With DFT-HSE06, we obtain for CuAl2-type Zr2Ni a unit cell volume of 219.4 Å³ and a number of atoms in the cell of 12.
With DFT-HSE06, we obtain for AgCdAsS3 in P4_322 a unit cell volume of 1025 Å³ and a number of formula units Z of 8.